DFT results

formula	space group	theory	formation energy [eV atom⁻¹]
Co21Al2B6	Fm-3m	r²SCAN	-0.16